- titanium triselenide (P2_1/m): r²SCAN+rVV10 EFG Vzz (Ti) 0.51 ×10²¹ V/m², Ti-site field-gradient asymmetry parameter 0.54, size of the Ti NMR quadrupolar coupling CQ 3.04 MHz, highest nuclear quadrupole resonance frequency of titanium 0.630 MHz
- MgNiF4 (I4_1md): r²SCAN+U EFG Vzz (Mg) 0.62 ×10²¹ V/m², Mg-site field-gradient asymmetry parameter 0.29, size of the Mg NMR quadrupolar coupling CQ 2.97 MHz, highest nuclear quadrupole resonance frequency of magnesium 0.877 MHz, EFG Vzz (Ni) -1.06 ×10²¹ V/m², Ni-site field-gradient asymmetry parameter 0.11
- Sr2Mg6Al3 (P-62m): DFT-r2SCAN EFG Vzz (Sr) -0.42 ×10²¹ V/m², Sr-site field-gradient asymmetry parameter 0.00, size of the Sr NMR quadrupolar coupling CQ 3.08 MHz, highest nuclear quadrupole resonance frequency of strontium 0.513 MHz, EFG Vzz (Al) 0.90 ×10²¹ V/m², Al-site field-gradient asymmetry parameter 0.87
- LaRuGa6 (P4/mmm): DFT-r2SCAN EFG Vzz (La) 8.09 ×10²¹ V/m², La-site field-gradient asymmetry parameter 0.00, size of the La NMR quadrupolar coupling CQ 40.3 MHz, highest nuclear quadrupole resonance frequency of lanthanum 8.64 MHz, EFG Vzz (Ru) 2.03 ×10²¹ V/m², Ru-site field-gradient asymmetry parameter 0.00
- C26H22N4O10Zn2 (P-1): r²SCAN+rVV10 EFG Vzz (Zn) -5.06 ×10²¹ V/m², Zn-site field-gradient asymmetry parameter 0.33, size of the Zn NMR quadrupolar coupling CQ 14.9 MHz, highest nuclear quadrupole resonance frequency of zinc 4.39 MHz
- FrEuSb (P4/nmm): r²SCAN+rVV10 EFG Vzz (Fr) 0.44 ×10²¹ V/m², Fr-site field-gradient asymmetry parameter 0.00, EFG Vzz (Eu) 6.83 ×10²¹ V/m², Eu-site field-gradient asymmetry parameter 0.00, size of the Eu NMR quadrupolar coupling CQ 149 MHz, highest nuclear quadrupole resonance frequency of europium 44.7 MHz
- Ag2NiO3 (P-3m1): r²SCAN+U EFG Vzz (Ag) -2.92 ×10²¹ V/m², Ag-site field-gradient asymmetry parameter 0.00, EFG Vzz (Ni) -0.50 ×10²¹ V/m², Ni-site field-gradient asymmetry parameter 0.00, size of the Ni NMR quadrupolar coupling CQ 1.96 MHz, highest nuclear quadrupole resonance frequency of nickel 0.982 MHz
- C15H20Cl2NRh (P21/m): r²SCAN+rVV10 EFG Vzz (Cl) 15.5 ×10²¹ V/m², Cl-site field-gradient asymmetry parameter 0.06, size of the Cl NMR quadrupolar coupling CQ 30.7 MHz, highest nuclear quadrupole resonance frequency of chlorine 15.3 MHz
- Y3Zn2Al7 (R-3m): DFT-r2SCAN EFG Vzz (Zn) -2.41 ×10²¹ V/m², Zn-site field-gradient asymmetry parameter 0.00, size of the Zn NMR quadrupolar coupling CQ 7.12 MHz, highest nuclear quadrupole resonance frequency of zinc 2.13 MHz
- SrMgCu2Si2 (P-3m1): DFT-r2SCAN EFG Vzz (Sr) -1.68 ×10²¹ V/m², Sr-site field-gradient asymmetry parameter 0.00, size of the Sr NMR quadrupolar coupling CQ 12.4 MHz, highest nuclear quadrupole resonance frequency of strontium 2.07 MHz, EFG Vzz (Mg) 0.46 ×10²¹ V/m², Mg-site field-gradient asymmetry parameter 0.00
- TlAg2RuBr8 (P2/m): r²SCAN+rVV10 EFG Vzz (Tl) 11.4 ×10²¹ V/m², Tl-site field-gradient asymmetry parameter 0.19, EFG Vzz (Ag) 3.56 ×10²¹ V/m², Ag-site field-gradient asymmetry parameter 0.13, EFG Vzz (Ru) -4.38 ×10²¹ V/m², Ru-site field-gradient asymmetry parameter 0.05
- RbTl2NbO4 (Pmn21): r²SCAN+rVV10 EFG Vzz (Nb) -5.53 ×10²¹ V/m², Nb-site field-gradient asymmetry parameter 0.16, size of the Nb NMR quadrupolar coupling CQ 42.8 MHz, highest nuclear quadrupole resonance frequency of niobium 7.11 MHz
- Pd4Ag3Bi (I4/mmm): DFT-r2SCAN EFG Vzz (Pd) 4.33 ×10²¹ V/m², Pd-site field-gradient asymmetry parameter 0.59, size of the Pd NMR quadrupolar coupling CQ 69.1 MHz, highest nuclear quadrupole resonance frequency of palladium 19.6 MHz, EFG Vzz (Bi) 10.9 ×10²¹ V/m², Bi-site field-gradient asymmetry parameter 0.00
- Ca2In3Ga2 (C2/m): DFT-r2SCAN EFG Vzz (Ca) 0.82 ×10²¹ V/m², Ca-site field-gradient asymmetry parameter 0.65, size of the Ca NMR quadrupolar coupling CQ 0.806 MHz, highest nuclear quadrupole resonance frequency of calcium 0.165 MHz, EFG Vzz (Ga) 3.68 ×10²¹ V/m², Ga-site field-gradient asymmetry parameter 0.32
- EuPtSb (Pnma): DFT-r2SCAN EFG Vzz (Sb) 8.92 ×10²¹ V/m², Sb-site field-gradient asymmetry parameter 0.53
- ordered Ag2Te0.5Se0.5 (Amm2): DFT-r2SCAN EFG Vzz (Ag) 3.97 ×10²¹ V/m², Ag-site field-gradient asymmetry parameter 0.20, EFG Vzz (Te) -6.45 ×10²¹ V/m², Te-site field-gradient asymmetry parameter 0.23, EFG Vzz (Se) 7.41 ×10²¹ V/m², Se-site field-gradient asymmetry parameter 1
- Ba2AgAs3 (Fmmm): r²SCAN+rVV10 EFG Vzz (Ag) 12.5 ×10²¹ V/m², Ag-site field-gradient asymmetry parameter 0.80
- CuMnS2 (P-4m2): DFT-r2SCAN EFG Vzz (Cu) -0.71 ×10²¹ V/m², Cu-site field-gradient asymmetry parameter 0.00, size of the Cu NMR quadrupolar coupling CQ 3.79 MHz, highest nuclear quadrupole resonance frequency of copper 1.89 MHz, EFG Vzz (Mn) 0.10 ×10²¹ V/m², Mn-site field-gradient asymmetry parameter 0.00
- Ni2VSe4 (C2/m): DFT-r2SCAN EFG Vzz (Ni) -1.01 ×10²¹ V/m², Ni-site field-gradient asymmetry parameter 0.30, size of the Ni NMR quadrupolar coupling CQ 3.97 MHz, highest nuclear quadrupole resonance frequency of nickel 2.01 MHz, EFG Vzz (V) -4.13 ×10²¹ V/m², V-site field-gradient asymmetry parameter 0.51
- CaNiZnGe2 (I-4m2): DFT-r2SCAN EFG Vzz (Ca) 0.22 ×10²¹ V/m², Ca-site field-gradient asymmetry parameter 0.00, size of the Ca NMR quadrupolar coupling CQ 0.221 MHz, highest nuclear quadrupole resonance frequency of calcium 0.047 MHz, EFG Vzz (Ni) 1.32 ×10²¹ V/m², Ni-site field-gradient asymmetry parameter 0.00
- chalcopyrite-type LiPN2: DFT-r2SCAN EFG Vzz (Li) 0.199 ×10²¹ V/m², Li-site field-gradient asymmetry parameter 0.00, size of the Li NMR quadrupolar coupling CQ 0.193 MHz, highest nuclear quadrupole resonance frequency of lithium 0.096 MHz, EFG Vzz (P) -0.33 ×10²¹ V/m², P-site field-gradient asymmetry parameter 0.00
- C8H12Br2O (P-1): r²SCAN+rVV10 EFG Vzz (O) -18.0 ×10²¹ V/m², O-site field-gradient asymmetry parameter 0.97, size of the O NMR quadrupolar coupling CQ 11.1 MHz, highest nuclear quadrupole resonance frequency of oxygen 2.96 MHz
- Ca2InBiN (P4/mmm): DFT-r2SCAN EFG Vzz (N) 8.49 ×10²¹ V/m², N-site field-gradient asymmetry parameter 0.00, size of the N NMR quadrupolar coupling CQ 4.20 MHz, highest nuclear quadrupole resonance frequency of nitrogen 3.15 MHz
- V3Cr2Rh (P4/mmm): DFT-r2SCAN EFG Vzz (Cr) 1.49 ×10²¹ V/m², Cr-site field-gradient asymmetry parameter 0.00, size of the Cr NMR quadrupolar coupling CQ 5.39 MHz, highest nuclear quadrupole resonance frequency of chromium 2.70 MHz, EFG Vzz (Rh) -3.96 ×10²¹ V/m², Rh-site field-gradient asymmetry parameter 0.00
- Mg5InAl2 (I4/mcm): DFT-r2SCAN EFG Vzz (In) 7.63 ×10²¹ V/m², In-site field-gradient asymmetry parameter 0.00, size of the In NMR quadrupolar coupling CQ 142 MHz, highest nuclear quadrupole resonance frequency of indium 23.7 MHz, EFG Vzz (Al) -0.58 ×10²¹ V/m², Al-site field-gradient asymmetry parameter 0.20
- LaMg16Al12 (I-43m): DFT-r2SCAN EFG Vzz (La) 0.00 ×10²¹ V/m², EFG Vzz (Al) -1.22 ×10²¹ V/m², Al-site field-gradient asymmetry parameter 0.25, size of the Al NMR quadrupolar coupling CQ 4.34 MHz, highest nuclear quadrupole resonance frequency of aluminum 1.29 MHz
- Sc8Sn2Te (C2/m): DFT-r2SCAN EFG Vzz (Sn) -6.33 ×10²¹ V/m², Sn-site field-gradient asymmetry parameter 0.61, EFG Vzz (Te) 13.1 ×10²¹ V/m², Te-site field-gradient asymmetry parameter 0.35
- TlLaMgTe3 (Cmcm): r²SCAN+rVV10 EFG Vzz (Tl) -5.58 ×10²¹ V/m², Tl-site field-gradient asymmetry parameter 0.15, EFG Vzz (La) 5.26 ×10²¹ V/m², La-site field-gradient asymmetry parameter 0.26, size of the La NMR quadrupolar coupling CQ 26.2 MHz, highest nuclear quadrupole resonance frequency of lanthanum 5.58 MHz
- YCu9Ag2 (R-3m): DFT-r2SCAN EFG Vzz (Y) 5.25 ×10²¹ V/m², Y-site field-gradient asymmetry parameter 0.00, EFG Vzz (Ag) 0.75 ×10²¹ V/m², Ag-site field-gradient asymmetry parameter 0.00
- RhPt2Cu5 (I4/mmm): DFT-r2SCAN EFG Vzz (Rh) 1.48 ×10²¹ V/m², Rh-site field-gradient asymmetry parameter 0.00
- KTlOs2O8 (C2/m): DFT-r2SCAN EFG Vzz (K) -2.51 ×10²¹ V/m², K-site field-gradient asymmetry parameter 0.10, size of the K NMR quadrupolar coupling CQ 3.66 MHz, highest nuclear quadrupole resonance frequency of potassium 1.83 MHz, EFG Vzz (Tl) -6.41 ×10²¹ V/m², Tl-site field-gradient asymmetry parameter 0.14
- SrAgTe2S4 (I-42m): DFT-r2SCAN EFG Vzz (Te) -69.7 ×10²¹ V/m², Te-site field-gradient asymmetry parameter 0.00, EFG Vzz (S) 16.2 ×10²¹ V/m², S-site field-gradient asymmetry parameter 0.33, size of the S NMR quadrupolar coupling CQ 27.1 MHz, highest nuclear quadrupole resonance frequency of sulfur 13.8 MHz